DFT results

According to PET-OMAD-S (machine-learned potential), BaBiCuTe3 (Cmcm) has a volume of the unit cell (24 atoms) of 739.0 Å³. According to PBE+U, CdZnSSe (Pmm2) has a volume of the unit cell of 99.07 Å³ and a number of formula units Z of 1. At the LDA level, Au2CuClBr2 (P3m1) shows a volume of the unit cell (6 atoms) of 117.0 Å³ and a volume per atom of 19.49 Å³. At the r²SCAN level, Tl2MnTe3O12 (R-3m) shows a volume of the unit cell (hexagonal axes) of 752.8 Å³ and a number of formula units Z of 3. At the MACE-MPA-0 (machine-learned potential) level, Ce2CoIr3B4C2 (C222) shows a volume of the unit cell of 295.5 Å³ and a number of formula units Z of 2. At the GGA-PBEsol level, CuNi2O4 (Fd-3m) shows a volume of the unit cell (Z = 8) of 530.8 Å³. According to r²SCAN, TiNbSn2 (P1) has a volume of the unit cell (44 atoms) of 891.0 Å³ and a volume per atom of 20.25 Å³. According to r2SCAN+rVV10, Mg3AsP (P21/m) has a volume of the unit cell of 243.8 Å³ and a number of atoms in the cell of 10. According to r²SCAN, In2Al3Ga3P6Sb2 (Cm) has a volume of the unit cell (32 atoms) of 760.5 Å³. At the r²SCAN level, NaSbSe2 (Pmmn) shows a volume of the unit cell (Z = 2) of 204.7 Å³. According to r²SCAN, Ba3LaGaIr2O12 (R3m) has a volume of the unit cell (hexagonal axes, 57 atoms) of 742.7 Å³. According to r²SCAN, Ca4BiS2Br (I4/mmm) has a volume of the unit cell of 437.3 Å³ and a number of formula units Z of 2. According to LDA, RuPd8 (I4/mmm) (remark: doubtful) has a volume of the unit cell (Z = 2) of 253.5 Å³ and a volume per atom of 14.08 Å³. According to GGA-PBEsol, α-PdSn2 has a volume of the unit cell of 1027 Å³, a number of atoms in the cell of 48 and a volume per atom of 21.40 Å³. According to GGA-PBE, ZnSnPAs (R3m) has a volume of the unit cell (hexagonal axes, Z = 3) of 297.5 Å³. At the r2SCAN+rVV10 level, Sn2MoO4 (P42/m) shows a volume of the unit cell of 425.6 Å³, a number of formula units Z of 4 and a volume per atom of 15.20 Å³. According to PET-OMat-S (machine-learned potential), CsRbCd2F6 (Fm-3m) has a volume of the unit cell of 744.9 Å³, a number of formula units Z of 4 and a volume per atom of 18.62 Å³. According to GGA-PBEsol, HgAt2 (I-42d) has a volume of the unit cell of 507.7 Å³ and a number of atoms in the cell of 12. At the PET-OMAD-S (machine-learned potential) level, Ag4Pd2InSb (Immm) shows a volume of the unit cell (Z = 2) of 279.0 Å³. At the r²SCAN level, WZ GaAs shows a volume of the unit cell of 90.99 Å³ and a number of formula units Z of 2. According to GGA-PBE, NbZrTiO6 (P3m1) has a volume of the unit cell (Z = 1) of 93.72 Å³. According to r2SCAN+U+rVV10, VTcCl6 (P-31c) has a volume of the unit cell of 363.8 Å³, a number of formula units Z of 2 and a volume per atom of 22.74 Å³. At the GGA-PBEsol level, SrMgZnSi2 (P42/mmc) shows a volume of the unit cell of 202.8 Å³ and a number of formula units Z of 2. According to r2SCAN+rVV10, double perovskite Ba2CaIrO6 has a volume of the unit cell of 579.2 Å³ and a number of atoms in the cell of 40.